When Al2 Bi2 O7 Sr1 [R32] is calculated with DFT (r2SCAN), the highest infrared-active longitudinal optical mode frequency is 948 cm^-1.